Computed values

tetragonal MgCdSi<sub>2</sub>P<sub>4</sub> (I-4, #82) | PET-OMAD-S (machine-learned potential) | isotropically averaged linear thermal expansion coefficient (TEC) at 300 K: 4.993 ppm/K | heat-capacity-weighted average of the mode Grüneisen parameters at 300 K: 0.686 | constant-pressure heat capacity at 300 K: 169.60 J/(mol K) | entropy at 298.15 K: 202.56 J/(mol K)
cubic Ca<sub>3</sub>CdF<sub>8</sub> (Pm-3m, #221) | r²SCAN | isotropically averaged linear thermal expansion coefficient (TEC) at 300 K: 16.06 ppm/K | heat-capacity-weighted average of the mode Grüneisen parameters at 300 K: 1.720 | constant-pressure heat capacity at 300 K: 268.4 J/(mol K) | entropy at 298.15 K: 279.7 J/(mol K)